Computed values

| Formula | Space group | Method | Calculated band gap E_g [eV] |
|---|---|---|---|
| MnTa5 | P4/mmm | DFT-HSE06 | 0.0 |